Calculated properties

| compound | space group | method | log moment slope with log volume | hydrostatic bulk modulus [GPa] |
|---|---|---|---|---|
| ZrNbV2Ge2 | P4mm | r2SCAN meta-GGA | 7.88 | 156 |
| CoNi2Zn | P4/mmm | r2SCAN meta-GGA | 0.67 | 185 |
| Zr2TiZn6 | P6/mmm | r2SCAN meta-GGA | 3.36 | 109 |
| ZrCo2Al5 | I4/mmm | r2SCAN meta-GGA | 7.90 | 132 |
| Al5O8 | P63mc | r2SCAN meta-GGA | 0.20 | 201 |
| InRu2O6 | P-3m1 | r2SCAN meta-GGA | 0.52 | 128 |
| τ2-Cr3Al9Si | - | r2SCAN meta-GGA | 5.68 | 102 |
| Ti3PdAl2 | Cmmm | r2SCAN meta-GGA | 1.07 | 129 |
| Sc6MnGa2 | P-62m | r2SCAN meta-GGA | 0.63 | 69.8 |
| Ti3CrPt12 | P4/mmm | r2SCAN meta-GGA | 0.45 | 249 |
| Ca2Ni15Zn2 | R-3m | r2SCAN meta-GGA | 1.30 | 148 |
| Ti4Fe7Ge6 | Im-3m | r2SCAN meta-GGA | 1.79 | 128 |
| La8YIn2 | Immm | r2SCAN meta-GGA | 7.46 | 31.3 |
| CuCoMnSe3 | P2_1/m | r2SCAN+rVV10 | 0.31 | 25.3 |
| Co3Sn2S2 | R-3m | r2SCAN meta-GGA | 1.00 | 112 |
| Ag6TaF12 | R-3 | r2SCAN meta-GGA | -0.01 | 44.8 |
| HfTiMoCo | P4mm | r2SCAN meta-GGA | 2.45 | 159 |
| Ta5VSn2 | P-4m2 | r2SCAN meta-GGA | 3.63 | 177 |
| Ni6Zn2B | Fm-3m | r2SCAN meta-GGA | 2.07 | 197 |
| Hf2Mo3Cr | R-3m | r2SCAN meta-GGA | 4.49 | 178 |
| TiTa2Ir | P4_2/mmc | r2SCAN meta-GGA | 1.33 | 232 |
| Ti3FeC | Cmcm | r2SCAN meta-GGA | 2.79 | 128 |
| CaTi2Ga4 | I4/mmm | r2SCAN meta-GGA | 1.54 | 87.8 |
| La21V8C12Bi7 | Fm-3m | r2SCAN meta-GGA | 1.21 | 60.9 |